DFT results

HfNbSi4 [P6222] was studied in r2SCAN, where its net moment equals 0.00 μB/formula unit.

scheelite-type RbTcO4 was studied in r2SCAN, where its total spin moment per formula unit equals 0.00 μB.

Within MS-B86bl, L10 NiFe [P4/mmm] is found to have a magnetic moment of 3.41 μB/formula unit.

RbW3Te3 [P63/m] was studied in r2SCAN+rVV10, where its total spin moment equals 0.00 μB per formula unit.

Within MS2, the Fe-Ni compound Fe3Ni5 [P4/mmm] (remark: another spin order may be lower) is found to have a net magnetic moment of 11.60 μB per formula unit.

MgMn2N2 (magnesium manganese nitride) [P4_2/nmc] was studied in r2SCAN, where its net magnetic moment equals 0.00 μB per formula unit.

CoAgCu [P3m1] was studied in PBEsol (remark: not the ground state), where its net magnetic moment equals 1.60 μB/formula unit.

Nd3AlS6 (neodymium aluminum sulfide) [Cmc2_1] was studied in HSE06+D3 (remark: 4f moments left out), where its magnetic moment equals 0.00 μB/formula unit.

tetragonal CeNbO4 was studied in r2SCAN+U, where its magnetic moment equals 1.00 μB/formula unit.

the Sc-Ni compound Sc7Ni3 [P6_3mc] was studied in r2SCAN, where its net magnetic moment equals 2.59 μB/formula unit.

Within r2SCAN+rVV10, BiIr2O7 (bismuth iridium oxide) [Imma] is found to have a total magnetic moment per formula unit of 0.71 μB.

the Sc-Zr-In compound Sc3Zr3In [P6_3/m] was studied in r2SCAN, where its magnetic moment equals 0.00 μB/formula unit.

Within r2SCAN, GaRh2O6 (gallium rhodium oxide) [P4_2/mnm] is found to have a net magnetic moment of 0.00 μB per formula unit.

Within r2SCAN, the Y-Ni-In compound Y6NiIn2 [Immm] is found to have a magnetic moment per formula unit of 0.00 μB.

LaAgO3 (lanthanum silver oxide) [R-3c] was studied in r2SCAN, where its total spin moment equals 0.00 μB/formula unit.

KUS3 (potassium uranium sulfide) [Pnma] was studied in HSEsol, where its magnetic moment per formula unit equals 0.00 μB.

Within r2SCAN, CaTiSe2 (calcium titanium selenide) [C2/m] (remark: the magnetic order is undecided) is found to have a magnetic moment of 0.13 μB/formula unit.

Within r2SCAN+rVV10, Ni2Ir2S5 (nickel iridium sulfide) [C2/c] is found to have a magnetic moment of 0.00 μB per formula unit.

Within r2SCAN+U, Co6OF11 [C2] is found to have a magnetic moment of 1.00 μB/formula unit.

Within PBEsol, CoNi2Cl5Br [Cm] (remark: another spin order may be lower) is found to have a net magnetic moment of 7.00 μB per formula unit.

the Li-Ti-Pt-Al compound LiTiPtAl [F-43m] was studied in r2SCAN, where its total magnetic moment equals 0.00 μB/formula unit.

Within r2SCAN, Na2CoAlF7 (sodium cobalt aluminum fluoride) [Imma] is found to have a net magnetisation per formula unit of 0.00 Bohr magnetons.

SmNi4P2 (samarium nickel phosphide) [P4_2/mnm] was studied in r2SCAN (remark: 4f moments left out), where its magnetic moment equals 0.00 μB/formula unit.

Within r2SCAN, Sc2PdB3C3Bi [R3] is found to have a net magnetic moment of 0.00 μB per formula unit.

Be2InAsTe2 [Cc] was studied in r2SCAN+rVV10, where its total spin moment per formula unit equals 0.00 μB.

Within PBE, Sc5Ge3 (scandium germanide) [P6_3/mcm] is found to have a total spin moment per formula unit of 0.00 μB.

Re5IrAl7 [I4mm] was studied in PBEsol, where its net magnetic moment equals 0.00 μB/formula unit.

Within r2SCAN, HfZr3Si5Se [Cmcm] is found to have a magnetic moment of 0.00 μB per formula unit.

SrMoO3 (strontium molybdenum oxide) [Ibam] was studied in r2SCAN+U, where its magnetic moment equals 0.00 μB per formula unit.

Within r2SCAN, ZnGaO(PO4) [Pnnm] is found to have a total magnetic moment of 0.00 μB/formula unit.

Within r2SCAN, ScTaGe [I4/mmm] is found to have a net magnetic moment of 0.00 μB per formula unit.

Co4NiB (cobalt nickel boride) [Cmcm] was studied in r2SCAN (remark: the magnetic order is undecided), where its magnetic moment per formula unit equals 7.7 μB.